{"compound": "CsCl-type iron monoaluminide", "system": "+1% uniaxial deformation along [110]", "method": "PBEsol+DMFT", "largest local d moment surviving at long times in the paramagnet [μB]": 0.601, "highest instantaneous on-site magnetic moment of the d electrons [μB]": 1.733, "quasi-particle mass in units of the bare band mass": 1.772}
{"compound": "Ni12AlP3", "space_group": "P4/mmm", "system": "under 12 GPa pressure", "method": "PBEsol+DMFT", "largest local d moment surviving at long times in the paramagnet [μB]": 0.084, "highest instantaneous on-site magnetic moment of the d electrons [μB]": 1.007, "quasi-particle mass in units of the bare band mass": 1.382}
{"compound": "rock-salt chromium(III) nitride", "system": "Au on the Cr site (Au(Cr)), site fraction 1/16", "method": "PBEsol+DMFT", "remark": "not the ground state", "largest local d moment surviving at long times in the paramagnet [μB]": 2.825, "highest instantaneous on-site magnetic moment of the d electrons [μB]": 3.060}
{"compound": "ZrNb3Ti2Ge4", "space_group": "Amm2", "method": "PBEsol+DMFT", "largest local d moment surviving at long times in the paramagnet [μB]": 0.081, "highest instantaneous on-site magnetic moment of the d electrons [μB]": 1.735, "quasi-particle mass in units of the bare band mass": 1.109}
{"compound": "Zr3TiO8", "space_group": "P-43m", "system": "-1.6% isotropic strain within the (001) plane", "method": "PBEsol+DMFT", "largest local d moment surviving at long times in the paramagnet [μB]": 0.022, "highest instantaneous on-site magnetic moment of the d electrons [μB]": 1.180}
{"compound": "CoPt6In", "space_group": "P4/mmm", "system": "+0.5% isotropic strain within the (001) plane", "method": "PBEsol+DMFT", "remark": "not the ground state", "largest local d moment surviving at long times in the paramagnet [μB]": 1.663, "highest instantaneous on-site magnetic moment of the d electrons [μB]": 1.913}
{"compound": "HfMnCoPt", "space_group": "Pmmm", "system": "constrained to the VMnCoPt lattice", "method": "PBEsol+DMFT", "largest local d moment surviving at long times in the paramagnet [μB]": 1.863, "highest instantaneous on-site magnetic moment of the d electrons [μB]": 2.545}
{"compound": "NaRuBiSbO6", "space_group": "R3", "system": "-1.2% biaxial strain in the (0001) plane", "method": "PBEsol+DMFT", "largest local d moment surviving at long times in the paramagnet [μB]": 0.914, "highest instantaneous on-site magnetic moment of the d electrons [μB]": 1.375}
{"compound": "LaMnNP", "space_group": "P4/nmm", "method": "PBEsol+DMFT", "largest local d moment surviving at long times in the paramagnet [μB]": 1.085, "highest instantaneous on-site magnetic moment of the d electrons [μB]": 2.131}